{"formula": "C14H10B2Cl4O4", "sg": "P-1, #2", "xc": "DFT (LDA)", "conventional cell volume [Å³]": 372.2, "number of atoms in the cell": 34, "volume per atom [Å³]": 10.95}
{"formula": "Ga3AlN4", "sg": "P-43m", "xc": "MS-B86bl", "conventional cell volume [Å³]": 90.33, "number of formula units Z": 1}
{"formula": "SrAg5Zn", "sg": "I-4m2", "xc": "AM05", "conventional cell volume [Å³]": 269.2, "number of atoms in the cell": 14, "volume per atom [Å³]": 19.23}
{"formula": "Tm4Mn4Sn7", "sg": "I4/mmm, #139", "xc": "DFT-r2SCAN", "conventional cell volume (Z = 4) [Å³]": 1328}
{"formula": "Ca2HfZrGe2O10", "sg": "P-1, #2", "xc": "SevenNet-0 (machine-learned potential)", "remark": "doubtful: the cells may differ in a second way, such as a distortion that only some of them made, so their differences needn't come from the stated change", "conventional cell volume [Å³]": 218.2, "number of formula units Z": 1, "volume per atom [Å³]": 13.64}
{"formula": "CsRbZrF6", "sg": "R3, #146", "xc": "DFT-r2SCAN", "conventional cell volume (hexagonal axes, 27 atoms) [Å³]": 639.1, "volume per atom [Å³]": 23.67}
{"formula": "TiOBr", "sg": "Pmmn, #59", "xc": "revPBE+D3", "conventional cell volume (6 atoms) [Å³]": 103.7}
{"formula": "Ir4Cu5Pd", "sg": "P2/m, #10", "xc": "DFT-r2SCAN", "conventional cell volume [Å³]": 131.5, "number of formula units Z": 1}